Formula	Symmetry	Theory	Result
Ba2CuZn2P3	P63/mmc	r2SCAN meta-GGA	unit-cell volume (Z = 2) 361.1 Å³
Mg2Zn3CdO6	Cm	SevenNet-l3i5 (machine-learned potential)	unit-cell volume 313.2 Å³; number of atoms in the cell 24
W2MoC3	Cm	r2SCAN+SOC	unit-cell volume (Z = 2) 124.6 Å³
GaSbS2	R-3m	DFT (PBEsol)	unit-cell volume (hexagonal axes, 12 atoms) 254.0 Å³
Cs2TeCl4Br2	I4/mmm	vdW-DF-cx	unit-cell volume (Z = 2) 600.2 Å³
hcp Sc	-	HSE06 hybrid DFT	unit-cell volume (2 atoms) 50.49 Å³
Ga5N2PSb2	R3m	r2SCAN meta-GGA	unit-cell volume (hexagonal axes) 588.6 Å³; number of formula units Z 3
AgSn4	Ccce	mBEEF	unit-cell volume (20 atoms) 504.4 Å³
Sr4AuZn3	Pmm2	HSE06 hybrid DFT	unit-cell volume 256.2 Å³; number of atoms in the cell 8; volume per atom 32.03 Å³
OsSb2O7	Pc	r2SCAN+rVV10	unit-cell volume (20 atoms) 240.0 Å³
wurtzite CdS	P63mc	MS2	unit-cell volume 101.9 Å³; number of formula units Z 2
YPtGa2	Cmcm	r2SCAN meta-GGA	unit-cell volume 293.0 Å³; number of atoms in the cell 16